DFT results

HfGe2N4 in #62 | r²SCAN | volume of the unit cell: 333.8 Å³ | number of atoms in the cell: 28
TlFeO(CO3) in #176 | r²SCAN+U | cell volume V: 619.1 Å³ | number of formula units Z: 6
La2NiLiSb4 in #115 | GGA-PBE | volume of the conventional unit cell (8 atoms): 201.2 Å³
Hf4Ir3RhPt4Zn4 in #215 | r²SCAN | unit cell volume: 252.5 Å³ | number of atoms in the cell: 16
NbFe10Co18Ni4Cu2Ga13 in #6 | r²SCAN | unit cell volume: 571.2 Å³ | number of atoms in the cell: 48 | volume per atom: 11.90 Å³
BeCdSn2Sb3As in Cm | HSE | conventional cell volume (Z = 2): 471.3 Å³
Rb3CeP2Se8 in P21/c | r²SCAN+rVV10 | volume of the unit cell: 1727 Å³ | number of formula units Z: 4
Sc2Al3 in #83 | PET-MAD-S 1.6 (machine-learned potential) | unit cell volume: 186.9 Å³ | number of formula units Z: 2
AgP2TaSe6 in #5 | PBE+D3(BJ) | cell volume (20 atoms): 463.7 Å³
InAg2AsO4 in #121 | SevenNet-l3i5 (machine-learned potential) | volume of the conventional unit cell: 272.8 Å³ | number of atoms in the cell: 16
IrB in Cmcm | HSEsol | volume of the unit cell (8 atoms): 87.52 Å³
Zr2VOs3 in #194 | GGA-PBE | unit cell volume: 201.4 Å³ | number of atoms in the cell: 12
SrGd2BeO5 in Pna21 | r²SCAN | cell volume V (Z = 4): 434.9 Å³
Zr6C in #162 | HSE | conventional cell volume (Z = 1): 148.4 Å³
CaCd2In in Fm-3m | r²SCAN-L | volume of the conventional unit cell: 392.7 Å³ | number of formula units Z: 4
Zr3Ni2Pd2Sb4 in #6 | r²SCAN | cell volume V (11 atoms): 220.3 Å³
ordered AlAs0.2Sb0.8 in #8 | PET-OMAD-S (machine-learned potential) | unit-cell volume (20 atoms): 555.3 Å³
BaMgMnTe3 in #63 | r²SCAN+rVV10 | unit cell volume (24 atoms): 740.9 Å³
WAuSe4 in #10 | SevenNet-0 (machine-learned potential) (remark: doubtful: it relaxed to a cell whose proportions differ from the given one's by over 8%) | cell volume: 142.0 Å³ | number of atoms in the cell: 6 | volume per atom: 23.67 Å³
Cs4HfSnCl12 in #166 | PET-OMat-S (machine-learned potential) | unit cell volume (hexagonal axes): 1865 Å³ | number of formula units Z: 3
PtNiGe2Si2 in #166 | HSE | conventional cell volume (hexagonal axes, 18 atoms): 281.0 Å³
Fe in #139 | LDA | unit cell volume: 19.96 Å³ | number of atoms in the cell: 2
Cs2PbCl2Br2 in #139 | GGA-PBEsol | unit cell volume: 558.9 Å³ | number of atoms in the cell: 14 | volume per atom: 39.92 Å³
BaCu2SiS3Se in #1 | PET-MAD-S 1.6 (machine-learned potential) | volume of the unit cell: 184.2 Å³ | number of atoms in the cell: 8
TaW3B2 in #42 | r²SCAN | unit cell volume: 301.4 Å³ | number of atoms in the cell: 24 | volume per atom: 12.56 Å³
VZn6 in #225 | r²SCAN+rVV10 | unit cell volume (Z = 4): 429.2 Å³
trigonal SbI3 | LAK | volume of the unit cell (hexagonal axes): 1135 Å³ | number of formula units Z: 6
LiAl5As4Se2 in #26 | r²SCAN+rVV10 | volume of the unit cell: 547.2 Å³ | number of atoms in the cell: 24
LaMg2Co in #63 | r²SCAN | unit-cell volume: 358.2 Å³ | number of atoms in the cell: 16
Cs2PdI4 in #123 | r²SCAN+rVV10 | conventional cell volume: 342.8 Å³ | number of atoms in the cell: 7
Au3In2Ag in #12 | PET-OMAD-S (machine-learned potential) (remark: doubtful: it relaxed to a cell whose proportions differ from the given one's by over 8%) | conventional cell volume: 225.3 Å³ | number of formula units Z: 2 | volume per atom: 18.78 Å³
V2WRu3Si3 in #38 | PET-OMat-S (machine-learned potential) | conventional cell volume: 249.7 Å³ | number of formula units Z: 2